DFT results

Rb2AgYF6 (Fm-3m) by LDA -> calculated bandgap energy 2.57 eV
N2Sc4Se3 (C2/m, #12), (0 1 0) facet, d_slab = 3.7 Å by HSE06 -> calculated bandgap energy 3.54 eV
MnPaP2N6 (C2/c) by HSE06 -> calculated bandgap energy 2.21 eV
KO6Ru2Sc (P4/mmm, #123), 12 GPa by vdW-DF-cx -> calculated bandgap energy 0.00 eV